formula; symmetry; method; result
N6Ta5; #193; r2SCAN; "direction-averaged coefficient of linear thermal expansion (CLTE) at room temperature 5.6 ppm/K; average linear CTE (300–1000 K) 6.8 ppm/K; fully quasi-harmonic thermal expansion coefficient at room temperature 5.8 ppm/K; Gruneisen constant at room temperature 1.83; thermal pressure coefficient at room temperature 5.1 MPa/K; relative volume increase due to zero-point motion 0.55 % of volume"
B2Ir2Nd; #70; r2SCAN; "direction-averaged coefficient of linear thermal expansion (CLTE) at room temperature 5.8 ppm/K; average linear CTE (300–1000 K) 6.7 ppm/K; fully quasi-harmonic thermal expansion coefficient at room temperature 6.0 ppm/K; Gruneisen constant at room temperature 1.52; thermal pressure coefficient at room temperature 3.5 MPa/K; relative volume increase due to zero-point motion 0.44 % of volume"
Ge3Mn5; #193; r2SCAN; "direction-averaged coefficient of linear thermal expansion (CLTE) at room temperature 18.7 ppm/K; fully quasi-harmonic thermal expansion coefficient at room temperature 22.0 ppm/K; electronic component αe of the coefficient of thermal expansion 0.3 ppm/K; Gruneisen constant at room temperature 1.93; thermal pressure coefficient at room temperature 5.3 MPa/K; relative volume increase due to zero-point motion 0.76 % of volume"